RuSbAs (Pmn21)
functional: r2SCAN meta-GGA
unit cell volume: 114.9 Å³
number of atoms in the cell: 6
volume per atom: 19.15 Å³

BaSrBi (I4/mmm)
functional: r2SCAN+rVV10
unit cell volume (12 atoms): 504.6 Å³